compound, space group, functional, result
ordered Hf₀.₅Ti₀.₅Se₂, #12, r²SCAN+rVV10, layer thickness d (between outermost atomic centres) 3.12 Å; monolayer strain on release from the crystal 0.0 %; stacking period per layer in the parent crystal 6.14 Å; min. interlayer contact length 3.66 Å
uranium titanium chloride UTiCl₆, #12, r²SCAN+U+rVV10, layer thickness d (between outermost atomic centres) 3.56 Å; stacking period per layer in the parent crystal 5.47 Å; min. interlayer contact length 3.69 Å
Nb2PdS6, C2/m, r²SCAN+rVV10, layer thickness d (between outermost atomic centres) 3.64 Å; stacking period per layer in the parent crystal 5.85 Å; min. interlayer contact length 3.37 Å
Bi₂TeSeI₂, #6, r²SCAN+rVV10, layer thickness d (between outermost atomic centres) 3.95 Å; stacking period per layer in the parent crystal 6.88 Å; min. interlayer contact length 3.95 Å
lutetium chloride LuCl₃, #148, r²SCAN+rVV10, layer thickness d (between outermost atomic centres) 2.92 Å; monolayer strain on release from the crystal 0.3 %; stacking period per layer in the parent crystal 5.91 Å; min. interlayer contact length 3.69 Å
palladium vanadium sulfide PdV₂S₆, #12, r²SCAN+rVV10, layer thickness d (between outermost atomic centres) 3.51 Å; stacking period per layer in the parent crystal 5.76 Å; min. interlayer contact length 3.37 Å
cobalt selenide CoSe, #164, r²SCAN+rVV10, layer thickness d (between outermost atomic centres) 3.23 Å; monolayer strain on release from the crystal 0.0 %; stacking period per layer in the parent crystal 6.42 Å; min. interlayer contact length 3.84 Å
ZrGeTe₃Se, #36, r²SCAN+rVV10, layer thickness d (between outermost atomic centres) 6.87 Å; monolayer strain on release from the crystal 0.0 %; stacking period per layer in the parent crystal 8.00 Å; min. interlayer contact length 3.81 Å
CaGe₃Br₈, #166, r²SCAN+rVV10, layer thickness d (between outermost atomic centres) 3.20 Å; monolayer strain on release from the crystal 0.0 %; stacking period per layer in the parent crystal 6.32 Å; min. interlayer contact length 3.89 Å
CuSbS2, Pnma, r²SCAN+rVV10, layer thickness d (between outermost atomic centres) 5.25 Å; stacking period per layer in the parent crystal 7.20 Å; min. interlayer contact length 3.14 Å
AlGeTe, #166, r²SCAN+rVV10, layer thickness d (between outermost atomic centres) 8.25 Å; monolayer strain on release from the crystal 0.0 %; stacking period per layer in the parent crystal 11.84 Å; min. interlayer contact length 4.29 Å
BaSrRu2Si2, P4mm, r²SCAN+rVV10, layer thickness d (between outermost atomic centres) 4.95 Å; monolayer strain on release from the crystal 0.0 %; stacking period per layer in the parent crystal 8.86 Å; min. interlayer contact length 4.83 Å
barium niobium arsenide BaNbAs, #129, r²SCAN+rVV10, layer thickness d (between outermost atomic centres) 6.57 Å; monolayer strain on release from the crystal 0.4 %; stacking period per layer in the parent crystal 11.07 Å; min. interlayer contact length 5.22 Å
Sn₂TeSe₂, #166, r²SCAN+rVV10, layer thickness d (between outermost atomic centres) 7.00 Å; monolayer strain on release from the crystal -1.0 %; stacking period per layer in the parent crystal 9.64 Å; min. interlayer contact length 3.59 Å